Simulation summary

## ScAl<sub>3</sub>N<sub>4</sub> (#221)
MACE-MPA-0+D3(BJ) (machine-learned potential) results
volume of the unit cell (8 atoms): 73.59 Å³
volume per atom: 9.199 Å³

## In<sub>3</sub>Ga<sub>2</sub>AsSb<sub>4</sub> (#160)
HISS results
volume of the unit cell (hexagonal axes): 918.2 Å³
number of formula units Z: 3

## CuInTeS (Cc)
HSE06 results
volume of the unit cell (16 atoms): 411.0 Å³
volume per atom: 25.69 Å³

## Hf<sub>3</sub>Mo<sub>2</sub>C<sub>2</sub>N<sub>3</sub> (#160)
r2SCAN results
volume of the unit cell (hexagonal axes, 30 atoms): 344.1 Å³

## LaYAl<sub>2</sub>O<sub>6</sub> (#44)
LAK results
volume of the unit cell: 215.3 Å³
number of atoms in the cell: 20

## Al2V2S5 (R-3m)
r2SCAN+rVV10 results
volume of the unit cell (hexagonal axes, Z = 3): 515.4 Å³

## Zn<sub>3</sub>WN<sub>4</sub> (#121)
HSE06 results
volume of the unit cell: 196.0 Å³
number of formula units Z: 2

## Mg<sub>3</sub>ZnSn<sub>2</sub>Si<sub>2</sub>O<sub>12</sub> (#146)
MACE-MPA-0+D3(BJ) (machine-learned potential) results
volume of the unit cell (hexagonal axes): 611.4 Å³
number of atoms in the cell: 60

## Ag<sub>2</sub>Li<sub>2</sub>RhO<sub>4</sub> (#12)
SevenNet-l3i5 (machine-learned potential) results
volume of the unit cell (18 atoms): 214.7 Å³

## Mg<sub>2</sub>TiCu (#139)
PET-OMat-S (machine-learned potential) results
volume of the unit cell (16 atoms): 283.4 Å³
volume per atom: 17.71 Å³

## Sr<sub>2</sub>TiSnO<sub>6</sub> (#123)
rigid-ion Morse (force field) results
volume of the unit cell: 127.5 Å³
number of formula units Z: 1

## ZnSnO<sub>2</sub> (#99)
LDA results
volume of the unit cell (Z = 1): 62.39 Å³
volume per atom: 15.60 Å³

## Sn<sub>4</sub>Ge<sub>2</sub>Si<sub>3</sub>C<sub>3</sub> (#8)
PET-OMat-S (machine-learned potential) results
volume of the unit cell (24 atoms): 483.0 Å³
volume per atom: 20.12 Å³

## Ni9Si2Sb (P4/mmm)
r2SCAN results
volume of the unit cell: 133.4 Å³
number of atoms in the cell: 12

## cubic Li<sub>2</sub>S
PBEsol results
volume of the unit cell (Z = 4): 180.8 Å³

## NbGa3 (I4/mmm)
PET-OMat-S (machine-learned potential) results
volume of the unit cell: 129.0 Å³
number of atoms in the cell: 8
volume per atom: 16.12 Å³